First-principles data

vdW-DF run on rhombohedral Al3 N4 Sc1 (No. 160) finished: volume of the unit cell (hexagonal axes) = 284.6 Å³, number of formula units Z = 3
r2SCAN+rVV10 run on AlSiTe3 (P-31m) finished: unit-cell volume (Z = 2) = 291.6 Å³, volume per atom = 29.16 Å³
optB86b-vdW run on Zr2RuHg (P4/mmm) finished: unit cell volume = 77.17 Å³, number of formula units Z = 1
DFT-r2SCAN run on tetragonal Pd3 Zr7 (No. 123) finished: cell volume = 202.9 Å³, number of formula units Z = 1, volume per atom = 20.29 Å³
DFT (LDA) run on monoclinic As4 Ba3 In2 (No. 12) finished: cell volume V = 534.5 Å³, number of formula units Z = 2
DFT-r2SCAN run on orthorhombic strontium monouranate (SrUO4) (No. 65) finished: unit cell volume (12 atoms) = 196.4 Å³
GAM run on TaNbAsP3 (P1) finished: unit cell volume (6 atoms) = 93.86 Å³
DFT-r2SCAN run on tetragonal B2 Hf2 Sc1 (No. 127) finished: unit cell volume = 144.9 Å³, number of formula units Z = 2, volume per atom = 14.49 Å³
DFT-PBEsol run on Na2MgSbH (P4/mmm) finished: cell volume (5 atoms) = 95.07 Å³
PET-OMat-S (machine-learned potential) run on cubic Se1 V3 (No. 223) finished: unit cell volume (Z = 2) = 105.3 Å³, volume per atom = 13.17 Å³
r2SCAN+rVV10 run on monoclinic O7 Sc2 Ti2 (No. 12) finished: unit-cell volume (22 atoms) = 285.6 Å³
DFT (LDA) run on monoclinic Al3 As2 Ga2 P3 (No. 8) finished: cell volume V = 416.5 Å³, number of atoms in the cell = 20
DFT-PBEsol run on rhombohedral B1 In1 N1 Sb1 (No. 160) finished: volume of the conventional unit cell (hexagonal axes, Z = 3) = 205.7 Å³
DFT-PBE run on monoclinic Al2 Ga1 N6 Sc2 Y1 (No. 5) finished: unit cell volume = 261.4 Å³, number of formula units Z = 2, volume per atom = 10.89 Å³
revPBE+D3(BJ) run on orthorhombic Br1 Ca1 Sb1 (No. 69) finished: unit cell volume = 665.8 Å³, number of formula units Z = 8, volume per atom = 27.74 Å³
MACE-MPA-0 (machine-learned potential) run on rhombohedral Mg1 O6 Si2 Zn1 (No. 146) finished: volume of the unit cell (hexagonal axes, 30 atoms) = 275.4 Å³, volume per atom = 9.181 Å³
r2SCAN+rVV10 run on triclinic C5H4N2O3Se2 (No. 2) finished: unit cell volume (Z = 2) = 367.7 Å³
PET-OMat-S (machine-learned potential) run on monoclinic Co1 Ge1 Ni1 Si1 (No. 11) finished: volume of the conventional unit cell = 101.7 Å³, number of atoms in the cell = 8
MACE-MPA-0 (machine-learned potential) run on tetragonal Cu1 Fe2 Ru9 (No. 123) finished: cell volume = 160.2 Å³, number of atoms in the cell = 12
DFT (LDA) run on orthorhombic C2 Cs1 Na1 (No. 59) finished: cell volume = 169.8 Å³, number of atoms in the cell = 8
DFT (LDA) run on cubic C1 Ca1 Ni3 (No. 221) finished: unit cell volume (5 atoms) = 57.49 Å³
DFT-r2SCAN run on Gd4N2SeS2 (C2/m) finished: unit cell volume = 406.3 Å³, number of formula units Z = 2
DFT-r2SCAN run on orthorhombic Ag3 Ba3 Pt2 (No. 63) finished: unit cell volume (Z = 4) = 944.3 Å³
r2SCAN+D3(BJ) run on SrCaI3Br (C2/m) finished: unit cell volume = 997.0 Å³, number of formula units Z = 4
DFT-r2SCAN run on Cu2Ga3 (C2/c) finished: unit cell volume = 298.6 Å³, number of atoms in the cell = 20
SOGGA run on hexagonal Pd2 Te1 (No. 194) finished: conventional cell volume = 111.9 Å³, number of formula units Z = 2
DFT-PBEsol run on Sr2GeO4 (I4/mmm) (remark: doubtful: it relaxed to a cell whose proportions differ from the given one's by over 8%) finished: cell volume = 181.0 Å³, number of atoms in the cell = 14
DFT-PBEsol run on hexagonal Ge1 Hf6 Sn2 (No. 189) finished: unit cell volume (Z = 1) = 186.0 Å³
DFT-r2SCAN run on orthorhombic B1 Co1 Ni2 (No. 63) finished: unit cell volume (16 atoms) = 148.0 Å³, volume per atom = 9.250 Å³
DFT-r2SCAN run on Magnéli phase Ti5O9 finished: unit cell volume (28 atoms) = 295.1 Å³, volume per atom = 10.54 Å³
DFT-r2SCAN run on orthorhombic Bi2 Li9 Sb1 (No. 71) finished: volume of the unit cell (24 atoms) = 440.9 Å³, volume per atom = 18.37 Å³
DFT-r2SCAN run on rock-salt NaCl (Fm-3m) finished: volume of the unit cell (8 atoms) = 176.2 Å³, volume per atom = 22.02 Å³